| Formula | Symmetry | Functional | Result |
|---|---|---|---|
| Cu<sub>4</sub>ZrLi | F-43m, No. 216 | hybrid DFT (HSE06) | volume of the unit cell 340.3 Å³; number of formula units Z 4; volume per atom 14.18 Å³ |
| Ru2As2TeSe | P-1 | DFT (r2SCAN) | volume of the unit cell (12 atoms) 227.1 Å³; volume per atom 18.93 Å³ |